compound & symmetry & method & remark & result \\
\hline
ZnTe & P6222 & SCAN & - & unit cell volume (6 atoms) 151.9 Å³ \\
body-centered cubic Pt & - & AM05 & - & unit cell volume 30.17 Å³; number of atoms in the cell 2 \\
HfTi5Ga4 & P4/m, #83 & mBEEF & - & unit cell volume 166.9 Å³; number of formula units Z 1; volume per atom 16.69 Å³ \\
SrMgCo2Si2 & P-3m1, #164 & hybrid DFT (HSE06) & doubtful & unit cell volume 113.1 Å³; number of formula units Z 1 \\